## In4NP2Bi (space group P3m1)
PET-MAD-S 1.6 (machine-learned potential) results
remark: without LO-TO splitting
highest-frequency Γ mode without LO–TO splitting: 520 cm^-1